DFT results

DFT (LDA) predicts that VPtS3Se (space group Pm) (remark: another spin order may be lower) has a magnetic moment of 0.91 μB/formula unit.
DFT (r2SCAN) gives WGe2 (space group Pnma) a magnetic moment of 0.00 μB/formula unit.
DFT (r2SCAN) predicts that Li2MoNF5 (space group P1) has a magnetic moment of 0.00 μB/formula unit.
DFT (r2SCAN) gives Ti3BeP2 (space group Pnma) a magnetic moment of 0.00 μB/formula unit.
DFT (r2SCAN) predicts that Zr5C4Sb (space group R-3m) has a magnetic moment of 0.00 μB/formula unit.
vdW-DF2 predicts that MnAgIn2Se4 (space group I-42m) (remark: another spin order may be lower) has a magnetic moment of 4.26 μB/formula unit.
r2SCAN+rVV10 gives C2H9ClFeN3O3S (space group P-1) a magnetic moment of 0.00 μB/formula unit.
DFT (r2SCAN) gives FeCoO3 (space group R-3) (remark: other calculations of this phase find no net moment) a magnetic moment of 1.00 μB/formula unit.